1. Al$_{3}$IrCo$_{2}$ (space group P4/mmm): HSE06 polycrystalline shear wave velocity 3.662 km s⁻¹, Debye temperature from elastic constants 526.0 K
2. Na₂ScPS₄ (space group P2/m, monoclinic): HSE06 polycrystalline shear wave velocity 3.796 km s⁻¹, Debye temperature from elastic constants 466.3 K
3. MnNi3Ga2 (space group P-3m1): PBEsol polycrystalline shear wave velocity 2.421 km s⁻¹, Debye temperature from elastic constants 357.5 K
4. RuCaSr$_{3}$N$_{4}$ (space group P1): SevenNet-0 (machine-learned potential) (remark: doubtful: it relaxed to a cell whose proportions differ from the given one's by over 8%) polycrystalline shear wave velocity 1.789 km s⁻¹, Debye temperature from elastic constants 228.6 K
5. InSc$_{3}$Ga$_{2}$N$_{6}$ (space group P1): PET-OMat-S (machine-learned potential) polycrystalline shear wave velocity 3.381 km s⁻¹, Debye temperature from elastic constants 469.3 K
6. NiRhV$_{4}$Ta$_{2}$ (space group Pm): PET-OMat-S (machine-learned potential) polycrystalline shear wave velocity 2.880 km s⁻¹, Debye temperature from elastic constants 393.7 K
7. ZrHf$_{2}$Y$_{4}$O$_{12}$ (space group P1): SevenNet-l3i5+D3(BJ) (machine-learned potential) polycrystalline shear wave velocity 3.417 km s⁻¹, Debye temperature from elastic constants 480.0 K
8. MgZr6Al (space group Cmmm), Cmmm order: EAM (force field) polycrystalline shear wave velocity 2.223 km s⁻¹, Debye temperature from elastic constants 264.5 K
9. AgLi$_{2}$PSeS$_{3}$ (space group Cm): SevenNet-0 (machine-learned potential) polycrystalline shear wave velocity 1.742 km s⁻¹, Debye temperature from elastic constants 209.8 K
10. Fr2Ag3Au3S4 (space group P-1): PBEsol polycrystalline shear wave velocity 0.985 km s⁻¹, Debye temperature from elastic constants 104.8 K
11. Mg$_{2}$LiNaI$_{6}$ (space group Cm): PBEsol polycrystalline shear wave velocity 1.168 km s⁻¹, Debye temperature from elastic constants 117.8 K
12. MgGeSbAsO$_{8}$ (space group Cm): MACE-MPA-0 (machine-learned potential) polycrystalline shear wave velocity 3.041 km s⁻¹, Debye temperature from elastic constants 433.3 K